{"compound": "Au3 Ni2 Pd1 Zn6", "space_group": "I4mm", "method": "r2SCAN", "unit cell volume [Å³]": 335.9, "number of formula units Z": 2}
{"compound": "Co6 Ge6 Ti1", "space_group": "P6/mmm", "method": "PBEsol", "volume of the conventional unit cell [Å³]": 162.1, "number of atoms in the cell": 13}
{"compound": "bct Sn", "space_group": "I4/mmm", "method": "PBE", "conventional cell volume [Å³]": 55.48, "number of atoms in the cell": 2}
{"compound": "Bi5 In1 Zn2", "space_group": "Cm", "method": "r2SCAN+rVV10", "conventional cell volume (Z = 2) [Å³]": 458.7}
{"compound": "Au4 Sc1 Zr3", "space_group": "I4mm", "method": "rVV10", "unit cell volume [Å³]": 330.0, "number of atoms in the cell": 16, "volume per atom [Å³]": 20.63}
{"compound": "Ga3 Ru1 Zr2", "space_group": "P6_3/mmc", "method": "PBEsol", "unit cell volume [Å³]": 196.2, "number of formula units Z": 2, "volume per atom [Å³]": 16.35}
{"compound": "Li2 Mg5 Ni3 O10", "space_group": "P-1", "method": "HSE06", "unit-cell volume (Z = 1) [Å³]": 177.6}
{"compound": "USi2 (uranium disilicide)", "space_group": "I4_1/amd", "method": "RPBE", "volume of the unit cell [Å³]": 221.8, "number of formula units Z": 4}
{"compound": "Ho2O2Se", "space_group": "P-3m1", "method": "PET-OMat-S (machine-learned potential)", "unit cell volume [Å³]": 86.21, "number of atoms in the cell": 5}
{"compound": "ZnO (zinc monoxide)", "space_group": "P4_2/mnm", "method": "r2SCAN", "cell volume [Å³]": 98.75, "number of formula units Z": 4}
{"compound": "Cs2 I6 Pb1 Sn1", "space_group": "P4/mmm", "method": "PET-OMAD-S (machine-learned potential)", "volume of the conventional unit cell (10 atoms) [Å³]": 473.8}
{"compound": "L12 AgCu3", "space_group": "Pm-3m", "method": "LDA", "cell volume V [Å³]": 48.91, "number of atoms in the cell": 4}
{"compound": "Ge4 Hf3", "space_group": "Cmcm", "method": "PBEsol", "unit cell volume (28 atoms) [Å³]": 500.7}
{"compound": "Ni2FeSbO6", "space_group": "R3", "method": "r2SCAN", "cell volume (hexagonal axes, Z = 3) [Å³]": 311.7}
{"compound": "Hg1 K2 Se4 Sn1", "space_group": "I-42m", "method": "HSE06", "volume of the unit cell (Z = 2) [Å³]": 473.6}
{"compound": "L12 MnPt3", "space_group": "Pm-3m", "method": "PBE", "volume of the unit cell [Å³]": 60.58, "number of formula units Z": 1}